Simulation summary

We ran optB86b-vdW on NaPt2S3 (P63mc) and found that its net magnetic moment μ is 0.0 Bohr magnetons per atom. When electron carriers in BaZn(CO3)F2 (P63/m) is calculated with HSE06+SOC, the S (900 K, doping 1e+18 cm⁻³) is -561 μV/K, the S (900 K, doping 1e+19 cm⁻³) is -364 μV/K, the S (900 K, doping 1e+20 cm⁻³) is -183 μV/K and the S (900 K, doping 1e+21 cm⁻³) is -84 μV/K. When Zn2Cd3Te5 (I-4m2) is calculated with DFT (r2SCAN), the direction-averaged hole mass mh (harmonic mean) is 0.221 m0. When AgIn2AsS2 (I-4m2) is calculated with r²SCAN+rVV10, the G is 17.3 GPa, the Young's modulus is 47.4 GPa, the Poisson ratio is 0.37, the calculated density is 5.17 g/cm3, the K is 61.0 GPa and the universal anisotropy is 0.81. When electron carriers in MgP2 (Cmce) is calculated with HSE06+SOC, the S (600 K, doping 1e+18 cm⁻³) is -397 μV/K, the S (600 K, doping 1e+19 cm⁻³) is -214 μV/K and the S (600 K, doping 1e+20 cm⁻³) is -112 μV/K. When FrRbAu4P2 (I-4m2) is calculated with r²SCAN+rVV10, the me* is 0.23 m0. We ran MACE-MPA-0 (machine-learned potential) on Ga4C3 (R-3m) (on the lattice of Al4C3) and found that its frequency of the lowest Γ-point optical mode (negative values denote imaginary frequencies) is 90.29 1/cm. We ran hybrid DFT (HSE06) on KGaSnSe4 (I222) and found that its E_f is -0.8 eV/atom. When the (10-10) surface plane of YAuGe (P63mc) (outermost layer AuGe, subsurface 2 Y) is calculated with DFT (r2SCAN), the specific surface energy is 1.5 J m-2. When Au5Sn2 (P4/mmm) is calculated with M06-SX, the theoretical bandgap energy is 0.0 eV. We ran HSE06+SOC on Cu2CdSiTe2S2 (Fmm2) and found that its σ/τ at zero doping and T = 600 K is 7.6e-05 ×10¹⁸ per Ω m s and its σ/τ at zero doping and T = 900 K is 0.0065 ×10¹⁸ per Ω m s. When Mg3Mn2Al18 (Fd-3m) is calculated with DFT (r2SCAN), the E_f is -0.1 eV/atom. We ran hybrid DFT (HSE06) on the (010) surface of Ba2ZnSb2 (Ibam) (ending in Ba over Sb, from the bulk band edges) and found that its CBM depth below vacuum is 2.3 eV. We ran r²SCAN+rVV10 on C18H15NO6 (P-1) and found that its average Bader charge of C is 0.24 e, its average Bader charge of H is 0.07 e, its average Bader charge of O is -0.96 e and its average Bader charge of N is 0.38 e. We ran DFT (r2SCAN) on MgHfZn2 (P3) (remark: the magnetic order is undecided) and found that its net magnetic moment μ is 0.2 Bohr magnetons per atom. In experiments on SrRuO3 (orthorhombic) at ambient pressure, the saturation moment per atom is 0.28 μB (low temperature). When SrRuO3 (I4/mcm) (at 1.5 GPa) is calculated with DFT (PBEsol), the net magnetic moment μ is 0.3 Bohr magnetons per atom. When Y10Sb3Te3 (P-62m) is calculated with r²SCAN+rVV10, the DOS at the Fermi level (SOC included) is 0.47 per eV per atom. When scandium monoxide (R-3m) is calculated with DFT (r2SCAN), the plasma frequency ωp is 1.73 eV, the rms band velocity at the Fermi level is 3.16 ×10⁵ m/s, the λ × ρ0 is 56.8 ×10⁻¹⁶ Ω m², the ωp,min is 0.70 eV, the maximum plasma frequency is 2.06 eV and the best-axis ρλ is 41.0 ×10⁻¹⁶ Ω m². When HfCu4Si2 (P42/mnm) is calculated with DFT (r2SCAN), the shortest Cu–Si distance is 2.34 Å and the shortest Hf–Si distance is 2.83 Å. We ran hybrid DFT (HSE06) on a niobium dopant on a cobalt site (Nb_Co) in CsCl-type cobalt monosilicide (1 in 16) and found that its electronic DOS in a window of about ±0.4 eV centered on the Fermi energy is 0.154 states/eV per atom, its DOS spin polarization near EF is 30.86 %, its cell spin magnetic moment is 12.62 μB and its max. atomic spin moment ms is 1.134 μB. We ran DFT (r2SCAN) on ZrAu4Ga2 (R-3m) and found that its Vzz at the Zr nucleus is -3.19 ×10²¹ V/m², its asymmetry parameter of the electric field gradient at Zr is 0.00, its modulus of the zirconium nuclear quadrupole coupling e²Qq/h is 13.6 MHz, its highest NQR transition frequency for Zr is 4.07 MHz, its Vzz at the Ga nucleus is 2.66 ×10²¹ V/m² and its asymmetry parameter of the electric field gradient at Ga is 0.00. We ran PET-MAD-S 1.6 (machine-learned potential) on Mo2Ru (I4/mmm) and found that its frequency of the lowest Γ-point optical mode (negative values denote imaginary frequencies) is 145.6 1/cm. We ran PBEsol on HSE06 bands+SOC on holes in B3 aluminum phosphide (remark: The power factor isn't converged with the carriers' mesh of wavevectors) and found that its phonon cutoff energy is 61 meV. We ran r²SCAN+U on K4Cu3CdF12 (Im-3m) and found that its average Bader volume per K atom is 18.3 Å³, its average Bader volume per Cu atom is 8.5 Å³, its average Bader volume per Cd atom is 13.3 Å³ and its average Bader volume per F atom is 13.9 Å³.